First-principles data

We ran r²SCAN+U on BaCoCsF6 [Imma] and found that its electron effective mass m_n* (density of states) is 27 m_e, its effective conduction band density of states (300 K) is 3.4e+21 cm⁻³, its separation between the lowest conduction band and the next one of the same spin is 0.03 eV, its hole mass is 19 m_e, its m_dh* is 9.5 m_e and its VB effective density of states at 300 K is 7.4e+20 cm⁻³.
We ran r²SCAN on ordered Ba0.5Sr0.5CrO4 [R-3] and found that its electron effective mass m_n* (density of states) is 18 m_e, its effective conduction band density of states (300 K) is 1.8e+21 cm⁻³, its energy difference between the first and second conduction bands is 0.00 eV, its hole mass is 5.1 m_e, its m_dh* is 11 m_e and its VB effective density of states at 300 K is 9.4e+20 cm⁻³.
We ran r²SCAN on ordered In0.5GaAl0.5S3 [C2/c] and found that its electron effective mass m_n* (density of states) is 0.24 m_e, its effective conduction band density of states (300 K) is 3e+18 cm⁻³, its energy difference between the first and second conduction bands is 0.59 eV, its hole mass is 1.3 m_e, its m_dh* is 4.6 m_e and its VB effective density of states at 300 K is 2.4e+20 cm⁻³.
We ran r²SCAN on H2Np2SSe [P-3m1] and found that its electron effective mass m_n* (density of states) is 0.37 m_e, its effective conduction band density of states (300 K) is 5.7e+18 cm⁻³, its separation between the lowest conduction band and the next one of the same spin is 0.90 eV, its hole mass is 8.4 m_e, its m_dh* is 15 m_e and its VB effective density of states at 300 K is 1.4e+21 cm⁻³.